{"formula": "Ba2Si", "sg": "Pnma", "case": "interstitial Li", "xc": "r2SCAN with HSE06 band edges", "transition level above valence band (+1/0) [eV]": 0.30, "transition level below conduction band (+1/0) [eV]": 0.00}
{"formula": "HfSiO4", "sg": "I41/amd", "case": "La on Hf's site", "xc": "PBE0", "transition level above valence band (+1/0) [eV]": 0.71, "transition level above valence band (0/-1) [eV]": 0.90}